Computed values

Sc3Pd2Zn [P4/mmm] | r2SCAN meta-GGA | shortest Sc–Pd bond length 2.85 angstrom | shortest Sc–Zn bond length 2.88 angstrom
GaAs–Al0.5Ga0.5As0.875P0.125 heterointerface, coherently strained to (001)-oriented GaAs | HSE06 + spin-orbit coupling | conduction band step from GaAs to Al0.5Ga0.5As0.875P0.125 0.291 eV | valence band step from Al0.5Ga0.5As0.875P0.125 to GaAs 0.333 eV | calculated band gap of GaAs 1.304 eV | calculated band gap of Al0.5Ga0.5As0.875P0.125 1.928 eV